Task: estimate the r2SCAN meta-GGA result for Mg3BiN (#194).
Answer: V/N 18 Å³/atom

Q: What does r2SCAN meta-GGA give for Mg4Au3Sn (#166)?
A: The V/N is 19 Å³/atom.